Computed values

When orthorhombic InCd3 (Immm) is calculated with PET-MAD-S 1.6 (machine-learned potential), the unit cell volume (8 atoms) is 187.0 Å³.

We ran r2SCAN on anti-Ruddlesden–Popper Bi2Ca4O and found that its unit cell volume (Z = 2) is 370.2 Å³.

When CsBeNbO4 (F-43m) is calculated with r2SCAN, the unit cell volume is 515.8 Å³ and the number of formula units Z is 4.

When tetragonal Ag2LiPS4 (I-42m) is calculated with r2SCAN, the unit cell volume is 340.3 Å³, the number of atoms in the cell is 16 and the volume per atom is 21.27 Å³.

When monoclinic La2PBr2 (C2/m) is calculated with rVV10, the unit cell volume (10 atoms) is 318.2 Å³.

When cooperite (PtS) is calculated with GFN1-xTB (tight binding) (remark: doubtful: it relaxed to a cell whose proportions differ from the given one's by over 8%), the unit cell volume is 74.54 Å³ and the number of atoms in the cell is 4.

We ran optPBE-vdW on orthorhombic PtZrSi (Pnma) and found that its unit cell volume is 200.9 Å³ and its number of formula units Z is 4.

We ran PBE on tetragonal AlNi2Zr2Sb (P-4m2) and found that its unit cell volume is 110.9 Å³, its number of atoms in the cell is 6 and its volume per atom is 18.48 Å³.

When rhombohedral LiAlTe2O6 (R3) is calculated with HSE06+D3, the unit cell volume (hexagonal axes, Z = 3) is 397.5 Å³ and the volume per atom is 13.25 Å³.

When Y4AlGaN6 (C2/m) is calculated with optB88-vdW, the unit cell volume is 316.3 Å³, the number of formula units Z is 2 and the volume per atom is 13.18 Å³.

When CrAgAl2 (Pm) is calculated with r2SCAN, the unit cell volume is 125.5 Å³ and the number of atoms in the cell is 8.

We ran PBEsol on tetragonal Li5Cl4Br (I4/mmm) and found that its unit cell volume is 340.2 Å³, its number of formula units Z is 2 and its volume per atom is 17.01 Å³.

We ran r2SCAN+rVV10 on ScC3N5 (Imm2) and found that its unit cell volume is 215.8 Å³ and its number of atoms in the cell is 18.

When CaZr(AsO4)2 (I-4m2) is calculated with r2SCAN, the unit cell volume is 296.9 Å³ and the number of formula units Z is 2.

When β-NaS (P63/mmc) is calculated with SOGGA11-X, the unit cell volume (8 atoms) is 180.2 Å³.

When TaMoN2 (P-6m2) is calculated with RPBE, the unit cell volume (4 atoms) is 42.46 Å³.

We ran PBE+D3 on rutile TiO2 and found that its unit cell volume (Z = 2) is 62.76 Å³.

We ran r2SCAN on orthorhombic YNa3F6 (Pna21) and found that its unit cell volume (40 atoms) is 503.2 Å³ and its volume per atom is 12.58 Å³.

When Li2FeF4 (P21/c) is calculated with r2SCAN+U, the unit cell volume (Z = 2) is 147.3 Å³ and the volume per atom is 10.52 Å³.

We ran r2SCAN on tetragonal Al3Co4Ta (I4/mmm) and found that its unit cell volume is 195.2 Å³, its number of formula units Z is 2 and its volume per atom is 12.20 Å³.

When trigonal Sn4WC5 (P3m1) is calculated with PBEsol, the unit cell volume (Z = 1) is 152.4 Å³ and the volume per atom is 15.24 Å³.

When tetragonal Zn3CdO4 (I-42m) is calculated with TPSS, the unit cell volume is 210.3 Å³ and the number of formula units Z is 2.

We ran r2SCAN+D3(BJ) on monoclinic Au2AsPS8 (C2) and found that its unit cell volume (24 atoms) is 550.3 Å³.

We ran vdW-DF on monoclinic MoWO6 (Pm) and found that its unit cell volume is 112.3 Å³ and its number of formula units Z is 1.

When hexagonal TaMgAs2 (P63/mmc) is calculated with r2SCAN, the unit cell volume (8 atoms) is 151.4 Å³.

We ran r2SCAN on tetragonal AlZnV4Nb2 (P4/mmm) and found that its unit cell volume (Z = 1) is 122.9 Å³.

When trigonal EuSiSb2 (P3m1) is calculated with PBEsol, the unit cell volume is 123.8 Å³ and the number of atoms in the cell is 4.

We ran PET-OMAD-S (machine-learned potential) on hexagonal PbTaSe2 (P-6m2) and found that its unit cell volume is 94.89 Å³ and its number of atoms in the cell is 4.

We ran PBEsol on CaIrO3-type MgGeO3 and found that its unit cell volume is 184.2 Å³ and its number of atoms in the cell is 20.

When monoclinic Al3Ti2 (C2/m) is calculated with PBEsol, the unit cell volume is 159.1 Å³ and the number of formula units Z is 2.

When wurtzite InP (P63mc) is calculated with PBE, the unit cell volume is 105.8 Å³ and the number of atoms in the cell is 4.

When SrAu2PdGe (Imm2) is calculated with rVV10, the unit cell volume (Z = 2) is 222.0 Å³.